First-principles data

PbFeIn2O6 (space group R3) by r2SCAN+U → ωp 1.07 eV, rms Fermi velocity ⟨v_F²⟩^(1/2) 1.86 ×10⁵ m/s, ρ0 × λ 127 ×10⁻¹⁶ Ω m², charge-current spin polarization Pj 70 %
PbBr4 (space group P21/c) by r2SCAN+rVV10 → G-modulus 5 GPa, Young's modulus (Y) 13 GPa
K2MgGeSe4 (space group #121) by r2SCAN → electron effective mass 0.58 m0
SrIn2Se2S2 (space group #66), temp. 600 K by r2SCAN+rVV10 → lattice contribution to the thermal conductivity parallel to a 1.6 W m⁻¹ K⁻¹, lattice thermal conductivity along the b axis 0.89 W m⁻¹ K⁻¹, κL,c 0.89 W m⁻¹ K⁻¹
Cs2Na2HgAs2 (space group R-3m) by LDA (VWN) → calculated Eg 0.47 eV
ordered In2Te3.5Se1.5 (space group #6), gap: HSE06, wavelength: 1310, thickness: 500 by r2SCAN+rVV10 → calculated Kane energy at the minimum direct band gap 0.85 eV
Nb2S9 (space group P-1), (1-10) surface, ending in S over S and 2 S, from the bulk band edges by HSE06 → E_vac − E_CBM 3.44 eV
amorphous Al0.55Si0.45O1.05N0.45 by r2SCAN+rVV10 (remark: a learned potential made the glass) → dens. 2.93 g/cm³
BaTa2O6 (space group #55) by r2SCAN → high-frequency relative permittivity 4.51, ε_ionic 37.4, optical refractive index 2.12, linear birefringence 0.185, R (below Eg) 0.129, electronic polarizability 16.0 Å³ per formula unit
Ba6Sr2RhPd (space group Fm-3m) by r2SCAN → G-modulus 9.3 GPa, Young's modulus (Y) 23.0 GPa, lateral contraction ratio ν 0.24, mass per unit volume 3.98 g/cm³, incompressibility K 14.9 GPa, universal anisotropy 0.03
Ca2Al2O5 (space group #69), Si_Al center, at (0.32, 0, 0), Wyckoff 8g, synthesis conditions most conducive to this defect by r2SCAN with HSE06 band edges (remark: further charges may be stable) → formation energy in the +1 charge state with the Fermi level at the valence band maximum -2.67 eV, formation energy in the -1 charge state with the Fermi level at the valence band maximum 4.94 eV
PbHgTi2O6 (space group #15) by r2SCAN → 6s orbital population per Pb atom (occupied states) 1.9, DOS-weighted average of E − E_VBM over occupied Pb 6s states -5.23 eV, 6p orbital population per Pb atom (occupied states) 0.8, DOS-weighted average of E − E_VBM over occupied Pb 6p states -3.26 eV, 5d orbital population per Hg atom (occupied states) 9.7, DOS-weighted average of E − E_VBM over occupied Hg 5d states -6.00 eV
Mg5ZnO6 (space group #12) by r2SCAN shifted to the HSE06 gap → refractive index in the long-wavelength limit 1.74, high-frequency relative permittivity 3.03, 589 nm refractive index 1.76, Δn (long-wavelength limit) 0.001, birefringence at 589 nm 0.001, Abbe's number 59
AlSb by r2SCAN+rVV10 → heat capacity per unit mass at room temperature 0.306 kJ/(kg K)
Ra2AuInO4 (space group P4/mmm) by r2SCAN → lowest zone-center optical phonon frequency (negative if imaginary) 59.35 cm-1
KBrF6 (space group R-3m) by r2SCAN → n-type DOS effective mass 20 m0, 300 K effective density of conduction-band states NC 2.2e+21 per cm³, energy difference between the first and second conduction bands 0.00 eV, hole effective mass mh* 3.6 m0, hole DOS effective mass 5.6 m0, VB effective density of states at room temperature 3.3e+20 per cm³
BaPtZn3 (space group #36), (010) slab, film thickness 6.0 Å by HISS → near-Fermi-level density of states (DOS, window half-width ≈ 0.2 eV) 0.520 states/eV per atom
Fe4Co (space group I4/m) by r2SCAN → 11 component of the elastic stiffness tensor in Voigt notation 279 GPa, 12 component of the elastic stiffness tensor in Voigt notation 121 GPa, 13 component of the elastic stiffness tensor in Voigt notation 151 GPa, 33 component of the elastic stiffness tensor in Voigt notation 277 GPa, 44 component of the elastic stiffness tensor in Voigt notation 122 GPa, 66 component of the elastic stiffness tensor in Voigt notation 74.5 GPa
Y4RuIr3 (space group #139), 193Ir Mössbauer spectrum by r2SCAN → site-averaged isomer shift δIS (rel. to Ir metal) 1.27 mm/s
orthorhombic Tb2TiO5, temp. 600 K by r2SCAN → median MFP of heat-carrying phonons 33 nm, thermal-conductivity-weighted median phonon group velocity 3.0 km/s, median relaxation time of heat-carrying phonons 9.7 ps
GeSi5C6 (space group #157) by r2SCAN → volume 10.6 Å³/atom
Li3Pb (space group #225) by r2SCAN → volume-normalized absorption cross section of a small nanosphere in water (400–700 nm) 22 μm²/μm³, volume-normalized absorption cross section of a small nanosphere in water (700–1350 nm) 8.2 μm²/μm³
double perovskite Sr2CoTeO6 by r2SCAN+U → 46 component of the elastic stiffness tensor in Voigt notation -1.2 GPa
GaF3 (space group R-3c), holes by r2SCAN+SOC (remark: The holes are so heavy that they may hop rather than move in bands, which the calculation assumes) → thermoelectric power at room temperature and a carrier density of 1e+18 cm⁻³ 860 uV/K, thermoelectric power at room temperature and a carrier density of 1e+19 cm⁻³ 661 uV/K, thermoelectric power at room temperature and a carrier density of 1e+20 cm⁻³ 463 uV/K, thermoelectric power at room temperature and a carrier density of 1e+21 cm⁻³ 267 uV/K
CuGa3As2Se2 (space group #115) by r2SCAN → ⟨q_Bader⟩(Cu) 0.41 e, ⟨q_Bader⟩(Ga) 0.86 e, ⟨q_Bader⟩(As) -0.76 e, ⟨q_Bader⟩(Se) -0.74 e
RbKNaSb (space group #187) by r2SCAN → volume 39.6 Å³/atom
Be4RuGe (space group F-43m) by HSE06 → calculated Eg 0.00 eV
ordered Hf0.5Zr0.5O2 (space group #115), V_O center, 2g site at (0, 0.5, 0.2) by HSE06 (remark: further charges may be stable) → transition level (2+/0) above Ev 4.67 eV, transition level (2+/0) below Ec 1.29 eV
Na3Rh(NO2)6 (space group #166) by r2SCAN → ⟨q_Bader⟩(Na) 0.91 e, ⟨q_Bader⟩(Rh) 1.18 e, ⟨q_Bader⟩(N) 0.50 e, ⟨q_Bader⟩(O) -0.57 e
FrCuPuTe3 (space group #63) by r2SCAN+rVV10 → c-axis hole effective mass 0.99 m0, mh* (∥ b) 21 m0
RhPt (space group #166) by r2SCAN → orbital-resolved DOS at EF for Rh 4d (eV⁻¹ per Rh atom) 1.77, orbital-resolved DOS at EF for Pt 5d (eV⁻¹ per Pt atom) 1.26
Ti2Pt2SnSi (space group #6), V_Ti center, Wyckoff site 1b, x = 0.63, y = 0.5, z = 0.88, growth conditions minimizing the defect formation energy by r2SCAN with HSE06 band edges → formation energy in the +2 charge state with the Fermi level at the valence band maximum 1.87 eV, formation energy in the +1 charge state with the Fermi level at the valence band maximum 2.15 eV, formation energy in the 0 charge state with the Fermi level at the valence band maximum 2.52 eV, formation energy in the -1 charge state with the Fermi level at the valence band maximum 2.98 eV, formation energy in the -2 charge state with the Fermi level at the valence band maximum 3.51 eV, formation energy in the -3 charge state with the Fermi level at the valence band maximum 4.18 eV